## ZrHg3 (Pm-3m, No. 221), (111)-oriented surface
r2SCAN results
remark: on (111), with the saddle 0.29 eV below the gas
r2SCAN H2O(g) dissociative chemisorption barrier: 0.00 eV

## La2Pd4AgGa3 (P-4m2, No. 115)
r2SCAN results
volume per atom: 19.9 Å³ per atom

## Hf4Ni3P8 (P-4m2, No. 115), Te substituting for P (site 3 of 4), 6.25% Te-doped
r2SCAN-L results
DOS near E_F (about ±0.4 eV): 0.452 states/eV per atom

## Sc2O3 (110)/Au (111) interface
r2SCAN+rVV10 with HSE06 band edges results
n-type barrier height: 3.22 eV

## Li5ThO5 (C2/m)
r2SCAN results
calculated band-gap energy (incl. SOC): 0.00 eV

## Y3AgCuAuTe6 (P1, No. 1)
perturbation theory (r2SCAN) results
optical dielectric constant (AMSET input): 9.9

## BaRhGa2 (Cmcm, No. 63)
r2SCAN results
color coordinate L*: 76
CIELAB a* (+ red, − green): 2
yellowness (b*): 10
CIE 1976 a,b chroma: 10

## Ni2Sc2O7 (Fd-3m, No. 227)
r2SCAN+U results
E_form: -2.21 eV/atom